Q: What does r2SCAN+D3(BJ)-ATM+SOC give for a neutral Se-on-Sc antisite in YScSe2 [P4/mmm] (32-atom cell, from the pure elements) (remark: doubtful: it includes the strain energy of another functional's geometry)?
A: The defect formation enthalpy ΔHf is 0.58 eV.

Task: estimate the r2SCAN+U result for a neutral O vacancy in Li5Mn9TiO20 [P-1] (O-rich).
Answer: defect formation enthalpy ΔHf 2.67 eV

Q: What does DFT-r2SCAN give for a neutral Al interstitial in LiHg2AlSe4 [I-4] (40-atom cell, from the pure elements)?
A: The defect formation enthalpy ΔHf is 1.48 eV.

Q: What does OFR2 give for a neutral Au-on-Ba antisite in BaPd2Au4 [I4/mmm] (28-atom cell, from the pure elements) (remark: doubtful: it includes the strain energy of another functional's geometry)?
A: The defect formation enthalpy ΔHf is 3.70 eV.

Q: What does DFT-r2SCAN give for a neutral vacancy on the Fe sublattice (site 2 of 3) in Ta2NbFe9 [R-3m, rhombohedral] (36-atom cell, μi = μi(pure element))?
A: The defect formation enthalpy ΔHf is 2.04 eV.

Q: What does PET-MAD-S 1.6 (machine-learned potential) give for a neutral C interstitial in Y8Si3Te4Se [R-3m, rhombohedral] (32-atom cell, μi = μi(pure element))?
A: The defect formation enthalpy ΔHf is 1.65 eV.

Q: What does r2SCAN+rVV10 give for a neutral vacancy on the S sublattice in ordered W0.5Mo0.5S2 [P-6m2, hexagonal] (2g (0, 0, 0.38), sulfur-rich growth)?
A: The defect formation enthalpy ΔHf is 3.09 eV.

Q: What does MACE-MPA-0 (machine-learned potential) give for a neutral vacancy on the La sublattice (next to 1 Cu, 3 La and 12 Pd) in La3Pd8Cu [Cm, monoclinic] (36-atom cell, μi = μi(pure element))?
A: The defect formation enthalpy ΔHf is 2.12 eV.

Task: estimate the DFT-PBEsol result for a neutral vacancy on the Na sublattice (site 2 of 2) in RbNa2AcI6 [R3, rhombohedral] (30-atom cell, μi = μi(pure element)).
Answer: defect formation enthalpy ΔHf 3.63 eV

Task: estimate the MACE-MPA-0 (machine-learned potential) result for a neutral vacancy on the N sublattice (site 5 of 5) in Hf3Zr3CN5 [P3m1, trigonal] (36-atom cell, μi = μi(pure element)).
Answer: defect formation enthalpy ΔHf 3.42 eV

Q: What does r2SCAN+SOC give for a neutral Ga vacancy (5-fold site) in BaIrPtGa2 [P4/nmm] (30-atom cell, from the pure elements) (remark: doubtful: it includes the strain energy of another functional's geometry)?
A: The defect formation enthalpy ΔHf is 2.79 eV.

Q: What does DFT-r2SCAN give for a neutral As vacancy in KAsS3 [P21] (30-atom cell, from the pure elements)?
A: The defect formation enthalpy ΔHf is 1.83 eV.

Task: estimate the DFT (LDA) result for neutral Pb on the S site in Cs2Pb2STe2 [C2/m, monoclinic] (28-atom cell, μi = μi(pure element)) (remark: doubtful: it includes the strain energy of another functional's geometry).
Answer: defect formation enthalpy ΔHf 3.37 eV